Simulation summary

We ran r2SCAN meta-GGA on ZnInGaS<sub>4</sub> (zinc indium gallium sulfide) [#82] and found that its elastic tensor component C<sub>11</sub> is 62.6 GPa, its elastic tensor component C<sub>12</sub> is 30.5 GPa, its elastic tensor component C<sub>13</sub> is 37.0 GPa, its elastic tensor component C<sub>33</sub> is 65.7 GPa, its elastic tensor component C<sub>44</sub> is 36.9 GPa and its elastic tensor component C<sub>66</sub> is 33.1 GPa. When Tm4Ge3Si [Pmm2] is calculated with r2SCAN meta-GGA, the calculated density is 9.01 g/cc, the decomposition energy (negative if stable) is 6 meV per atom and the density of states at the Fermi level is 0.40 per eV per atom.